Simulation summary

Compound & Symmetry & Theory & Remark & Formation energy [eV/atom] \\
\hline
Ca7MgGe16O40 & Cm & r²SCANh & - & -2.3 \\
triclinic NiPdSn6 & No. 2 & PET-OMat-S (machine-learned potential) & - & -0.1 \\
tetragonal MoN2Ti & No. 123 & MACE-MPA-0 (machine-learned potential) & - & -1.0 \\
monoclinic Al9Mn2 & No. 14 & r2SCAN & - & -0.1 \\
monoclinic Ca3Ga4Ge6 & No. 12 & r2SCAN & - & -0.5 \\
rhombohedral Cr3Hf2Pt & No. 166 & HSE06 & - & 0.2 \\
tetragonal Ca5OSn3 & No. 140 & r2SCAN & - & -1.3 \\
orthorhombic BaLu2Se4 & No. 62 & r²SCAN+rVV10 & - & -2.2 \\
1T-chromium disulfide & - & LDA & doubtful: it includes the strain energy of another functional's geometry & -0.8 \\
cubic Ba2CaCrO6 & No. 225 & r2SCAN & - & -2.6 \\
ZrNbO4 & C2/m & r2SCAN & - & -3.2 \\
triclinic Bi4O7 & No. 2 & r²SCAN+rVV10 & - & -1.3 \\
tetragonal Al2CaGaPt & No. 107 & MS2 & - & -0.7 \\
hexagonal Hf2O3Zr & No. 189 & r2SCAN & - & -2.8 \\
orthorhombic dibarium ferrite & No. 74 & r²SCAN+U & - & -2.3 \\
monoclinic Pb2S6Sn3Zn & No. 12 & SevenNet-l3i5 (machine-learned potential) & - & -0.5 \\
trigonal Co3Fe2Ge & No. 164 & r2SCAN & - & -0.2 \\
orthorhombic O3PdSr2 & No. 71 & r²SCAN+rVV10 & - & -2.3 \\
orthorhombic MgNi2O4 & No. 74 & r²SCAN+U & - & -1.6 \\
monoclinic I4InNaRb2 & No. 10 & LDA & - & -1.4 \\
Ta5Ru & C2/m & optB88-vdW & doubtful: it includes the strain energy of another functional's geometry & -0.2 \\
K2BaPtO4 & I-4m2 & PBEsol & - & -1.5 \\
YAlCO & P63mc & r2SCAN & - & -1.8 \\
BaAu2Te2 & I41/amd & r²SCAN+rVV10 & - & -0.8 \\